Task: estimate the PBE+D3(BJ) result for a two-dimensional crystal of hexagonal Nb1 Se1 Te1 (P6$_3$mc) (1-layer).
Answer: energy of cleavage 0.61 J/m^2

Task: estimate the rev-vdW-DF2 result for a two-dimensional crystal of rhombohedral CaCl$_2$ (calcium chloride) (R$\bar{3}$m) (1-layer).
Answer: energy of cleavage 0.17 J/m^2

Task: estimate the PBE+D3(BJ) result for a sheet of SnZnSe2 (R3m) (1 layer).
Answer: energy of cleavage 0.35 J/m^2

Task: estimate the r²SCAN+rVV10 result for a two-dimensional crystal of tetragonal PbO (lead(II) oxide) (P4/nmm) (2 layers thick).
Answer: energy of cleavage 0.38 J/m^2